DFT results

SrSnO3 [Imma] by vdW-DF-cx → cell volume V 273.9 Å³, number of formula units Z 4, volume per atom 13.69 Å³